wolframite TaInO4 [P2/c, monoclinic], neutral missing tantalum atom, Ta-rich chemical potentials by r²SCAN → defect formation energy (no ionic relaxation) 19.53 eV, change in net magnetisation 1 μ_B
CaSr2Se3 [P-3m1, trigonal], T = 300 K by r2SCAN+rVV10 → frequency at 50% cumulative lattice thermal conductivity 75 1/cm, frequency at 90% cumulative lattice thermal conductivity 127 1/cm
Au3NiLa4 [Pmm2, orthorhombic] by r²SCAN → imaginary part of the interband dielectric function at 3 eV 8.0, imaginary part of the interband dielectric function at 5 eV 5.6
chalcopyrite ZnSiAs2 [I-42d, tetragonal], missing arsenic atom by r2SCAN with HSE06 band edges → zero-phonon line (ZPL) for electron capture at q = 0 1.20 eV, E_rel (e⁻ capture at q = 0) 0.68 eV, PL band maximum ħω_max for radiative capture of a CBM electron in charge state 0 0.52 eV, emission FWHM at room temperature for electron capture in charge state 0 0.45 eV
Ba3Sn4Bi4 [Immm], 119Sn Mössbauer spectrum by r2SCAN+rVV10 → Sn Mössbauer shift δ (w.r.t. CaSnO3 or SnO2) 2.57 mm/s, quadrupole splitting ΔEQ of Sn 0.51 mm/s, zz component of the Sn electric-field-gradient tensor in its principal axis system -6.06 ×10²¹ V/m², η of the EFG at Sn 0.34
Y2VO4(AsO4) [I-4m2], at 300 K by r²SCAN → lattice thermal conductivity along the a axis 8.4 W/mK, κ_lat (b axis) 8.4 W/mK, κL,c 12 W/mK
CsCdAuS2 [Cmme] by HSE → calculated energy gap 3.08 eV; vs observed: CsCdAuS2 (phase not stated): band gap = 3.0 eV
Ca3Al3SbSi2O14 [P321], electrons by HSE06 + SOC → S (600 K, doping 1e+18 cm⁻³) -494 μV/K, S (600 K, doping 1e+19 cm⁻³) -298 μV/K, S (600 K, doping 1e+20 cm⁻³) -125 μV/K